SnCd2GeO6 (R3) was studied in SevenNet-0 (machine-learned potential), where its volume of the conventional unit cell (hexagonal axes) equals 381.2 Å³ and its number of formula units Z equals 3.

the barium titanium manganese antimonide Ba2TiMnSb4 (I-4m2) was studied in DFT (PBE) (remark: doubtful), where its volume of the conventional unit cell equals 492.6 Å³, its number of atoms in the cell equals 16 and its volume per atom equals 30.79 Å³.

B20 GaPd was studied in BLYP, where its volume of the conventional unit cell equals 132.4 Å³ and its number of atoms in the cell equals 8.

Within GAM, SrNiRuGe2 (I-4m2) is found to have a volume of the conventional unit cell of 190.5 Å³ and a number of formula units Z of 2.